DFT results

Formula & Space group & Theory & Modulus of rigidity (G) [GPa] & Young modulus [GPa] & Poisson ratio & Density [g/cm³] & B [GPa] & Universal anisotropic index & experimental value \\
\hline
NbPd$_2$Au & No. 59 & r2SCAN & 70.8 & 191 & 0.35 & 13.1 & 207 & 0.63 & - \\
Ba$_4$Zn$_3$F$_{14}$ & No. 189 & r2SCAN & 26.9 & 71.7 & 0.33 & 5.19 & 70.3 & 0.05 & - \\
calcium ferrite-type MgAl2O4 & Pnma & r2SCAN & 133 & 331 & 0.24 & 3.95 & 216 & 0.36 & bulk modulus = 213 GPa (calcium ferrite type, pressure derivative fixed to 4); MgAl2O4 (Fd-3m): shear modulus = 108 GPa, Young's modulus = 250 GPa (ceramic); MgAl2O4 (spinel, Fd-3m): Poisson's ratio = 0.26 (ceramic, Raytran spinel), density = 3.578 g/cm³ (71.7 wt% Al2O3) \\
Ti2Au2In & P4/mbm & r2SCAN & 52.5 & 139 & 0.32 & 10.9 & 129 & 0.25 & - \\